Computed values

According to hybrid DFT (HSE06), FePd2Cu (P4/mmm, #123) (+0.75% uniaxial strain along [001]) has a calculated band gap Eg of 0.00 eV. At the DFT (LDA) level, AuIn2SnBi (P3m1, #156) shows a calculated band gap Eg of 0.00 eV. According to r2SCAN+rVV10, Rb6Au2H3Br (C2/m, #12) has a calculated band gap Eg of 1.51 eV. According to hybrid DFT (HSE06), SrCaMn2O6 (Pmc2_1, #26) has a calculated band gap Eg of 2.31 eV. At the DFT (r2SCAN) level, Sr2Cu2CoO2S2 (I4/mmm, #139) shows a calculated band gap Eg of 1.36 eV. At the hybrid DFT (HSE06) level, LaGa2Al2 (Fmmm) shows a calculated band gap Eg of 0.00 eV. According to hybrid DFT (HSE06), Cs3MoF6 (I4/mmm, #139) has a calculated band gap Eg of 3.01 eV. According to optPBE-vdW, PdGeS4 (P2/m, #10) has a calculated band gap Eg of 0.36 eV. At the hybrid DFT (HSE06) level, Ba3Be2O5 (P2_1/c, #14) shows a calculated band gap Eg of 5.03 eV. According to DFT-PBEsol, YbPt3B2 (P6/mmm, #191) has a calculated band gap Eg of 0.00 eV. At the DD-RSH-CAM with spin-orbit coupling level, CaSiTeO6 (P312) shows a calculated band gap Eg of 7.56 eV. According to hybrid DFT (HSE06), Li2B4O7 (I4_1cd, #110) has a calculated band gap Eg of 7.76 eV. In the lab, it shows an optical gap of 7.3 eV (absorption edge). According to hybrid DFT (HSE06), HgZn2Se3 (Cc, #9) has a calculated band gap Eg of 1.44 eV. According to hybrid DFT (HSE06), TlU2Se6 (Immm, #71) has a calculated band gap Eg of 0.00 eV. At the BLYP level, Zn5SnSe4Te2 (Pmm2, #25) shows a calculated band gap Eg of 0.00 eV. At the DFT (LDA) level, H3S2 (P1, #1) shows a calculated band gap Eg of 3.21 eV. At the DFT (r2SCAN) level, BiZr2O2 (I4/mmm, #139) shows a calculated band gap Eg of 0.00 eV. According to hybrid DFT (HSE06), DyPoBr (Pmmn, #59) (remark: 4f levels left out) has a calculated band gap Eg of 1.40 eV. At the hybrid DFT (HSE06) level, sigma-Ni2P2O7 (P2_1/c, #14) shows a calculated band gap Eg of 5.44 eV. At the DFT (r2SCAN) level, YGa5Al (P4/mmm, #123) shows a calculated band gap Eg of 0.00 eV. According to r2SCAN+U, CoMnTeO6 (P4_2nm, #102) has a calculated band gap Eg of 0.50 eV. According to hybrid DFT (HSE06), RbK3Zn2H8 (P-3m1) has a calculated band gap Eg of 4.26 eV. At the hybrid DFT (HSE06) level, C4H4N4O2 (Pccn, #56) shows a calculated band gap Eg of 3.29 eV. According to hybrid DFT (HSE06), CuNi(SO4)2 (P2_1/c, #14) has a calculated band gap Eg of 3.88 eV. At the rSCAN level, V2Pb (I4/mmm) (on the lattice of V2Sn) shows a calculated band gap Eg of 0.00 eV. At the hybrid DFT (HSE06) level, AgHIBr (R3m, #160) shows a calculated band gap Eg of 3.02 eV. According to r2SCAN+D3(BJ)-ATM, TiS2 (P6_3mc, #186) has a calculated band gap Eg of 0.24 eV. In experiments on TiS2 (CdI2 type, P-3m1), the band gap is 0.3 eV (single crystal). According to r2SCAN+D3(BJ), Ba3MgN (Pm-3m) has a calculated band gap Eg of 0.00 eV. According to hybrid DFT (HSE06), ZrMoSe3Te (P3m1, #156) (at 4 GPa) has a calculated band gap Eg of 0.00 eV. According to GAM, Ba4GeBr10 (I4/m, #87) has a calculated band gap Eg of 2.79 eV. According to DFT (LDA), RbBeSb (P6_3/mmc, #194) has a calculated band gap Eg of 0.57 eV. According to hybrid DFT (HSE06), AgSe2O5 (Pbcn, #60) has a calculated band gap Eg of 1.55 eV.